Calculated properties

crystal, space group, theory, result
KGe₂Se₄, Cm, r2SCAN+rVV10 shifted to the HSE06 gap, refractive index at 589 nm (at 31° from a) 2.61; refractive index at 589 nm (at 25° from c) 2.69; refractive index at 589 nm (along b) 2.77
SrFe₂F₆, C2/m, r2SCAN+U shifted to the HSE06 gap, refractive index at long wavelengths 1.46; electronic permittivity 2.14; refractive index at 589 nm 1.47; birefringence at long wavelengths 0.014; birefringence at 589 nm 0.014; Abbe number 68
Rb₂HgO₂, I4/mmm, r2SCAN shifted to the HSE06 gap, refractive index at long wavelengths 1.79; electronic permittivity 3.19; refractive index at 589 nm 1.83; birefringence at long wavelengths 0.328; birefringence at 589 nm 0.378; Abbe number 23
LuCuSeS, P3m1, r²SCAN, distance to the next valence band 0.00 eV